1. Sr2Ni2GeSi (P4mm, No. 99): r2SCAN meta-GGA unit-cell volume 144.1 Å³, number of formula units Z 1, volume per atom 24.02 Å³
2. Hf2Pt2Se5Te3 (Pm, No. 6): rev-vdW-DF2 volume of the conventional unit cell 296.2 Å³, number of formula units Z 1
3. Ti5AgSn3 (P6_3/mcm, No. 193): r2SCAN meta-GGA unit cell volume (18 atoms) 333.2 Å³
4. ZrTa6Sn6 (P6/mmm, No. 191): r2SCAN meta-GGA volume of the unit cell 270.4 Å³, number of formula units Z 1
5. AgBrCl (P2_1/m, No. 11): vdW-DF-cx unit-cell volume 151.2 Å³, number of atoms in the cell 6
6. RaY2Si2O7F2 (P-1, No. 2): r2SCAN meta-GGA unit cell volume (Z = 2) 383.6 Å³
7. PbSiGe2 (Cm): PET-OMAD-S (machine-learned potential) unit cell volume (Z = 6) 621.5 Å³
8. Na2Al2Po3Te (Fmm2): GGA-PBEsol unit cell volume (32 atoms) 949.3 Å³
9. Ca2Pd6Ga (C2/m, No. 12): r2SCAN meta-GGA unit cell volume (18 atoms) 324.8 Å³
10. Hf4Mn2In5 (Pbam, No. 55): r2SCAN meta-GGA unit cell volume 449.0 Å³, number of formula units Z 2
11. B2 ZrRu: GGA-PBE conventional cell volume (Z = 1) 34.93 Å³, volume per atom 17.47 Å³
12. TaAsP (C2/m, No. 12): PET-OMat-S (machine-learned potential) unit-cell volume (12 atoms) 208.8 Å³
13. RbNaPbO3 (C2/c, No. 15): HSEsol unit cell volume (24 atoms) 402.7 Å³
14. MgCdZn2O4 (Amm2): GGA-PBEsol unit cell volume 214.3 Å³, number of formula units Z 2, volume per atom 13.40 Å³
15. orthorhombic europium(III) fluoride: vdW-DF3-opt2 cell volume (16 atoms) 204.5 Å³, volume per atom 12.78 Å³
16. Cu3Sn (I4/mmm, No. 139): r2SCAN meta-GGA conventional cell volume (8 atoms) 112.0 Å³